DFT results

Cu2PbO2 (space group C2/c), neutral vacancy on the Cu sublattice (V_Cu); r2SCAN; ΔM_tot per vacancy: 0.00 Bohr magnetons
Al2GeSe4 (space group P1), neutral vacancy on the Ge sublattice (V_Ge); r²SCAN+rVV10; ΔM_tot per vacancy: 2 Bohr magnetons
NiBaTeO6 (space group P312), neutral vacancy on the O sublattice (V_O); r²SCAN+U; ΔM_tot per vacancy: 2 Bohr magnetons